DFT results

Crystal; Space group; System; Functional; Result
SrBiSe2F; P4/nmm; (112) surface, ending in Se (out of SrSe) over Bi, half a plane of F, Se, Sr (out of SrSe) and SrSe, from the bulk band edges; r²SCAN+rVV10; CBM depth below vacuum 4.39 eV
KCaCoH6; F-43m; -; DFT-PBEsol; "lowest zone-center optical phonon frequency (negative if imaginary) 149.5 cm-1; average electronic part of the relative permittivity 3.906; polarization-averaged long-wavelength refractive index 1.976; extraordinary minus ordinary refractive index 0.000"
WFe2AuN; P4/mmm; constrained to the CrFe2AuN lattice; LAK; "electronic density of states near the Fermi level (within about 0.2 eV) 0.645 states/eV per atom; spin polarization P close to the Fermi level -59.29 %; largest on-site spin moment 3.010 μB"
rhombohedral MoS2(0001)/Ge2As2Te5(0001) interface; -; -; r²SCAN+rVV10; "work of interfacial separation 0.299 J m-2; shortest nearest-neighbor distance across the interface 3.56 Å; interface dipole (ID) 0.163 eV"
SrEuNbVO6; P1; -; r²SCAN+U; computed energy band gap 0.00 eV
TaSnSb; Fddd; -; DFT-r2SCAN; "σ_abs/V for a small spherical nanoparticle in water at λ = 400–700 nm 9.0 μm²/μm³; σ_abs/V for a small spherical nanoparticle in water at λ = 700–1350 nm 3.5 μm²/μm³"
Sr2ZnO3; Pnma; point defect Sr(Zn); r²SCAN with HSE06 band edges; "ZPL position for electron capture by a center of charge +1 3.71 eV; structural relaxation energy after a defect of charge +1 captures an electron 0.86 eV; mean phonon energy ħω for electron capture at q = +1 45 meV; lower limit on the Huang–Rhys factor for electron capture by a center of charge +1 18.9; configuration-coordinate crossing-point barrier for electron capture by the +1 charge state 2.36 eV; vertical emission energy for radiative electron capture by the +1 state 2.85 eV"
Mg2IrO4(101) slab; Imma; -; DFT-r2SCAN; specific surface energy 1.41 J m-2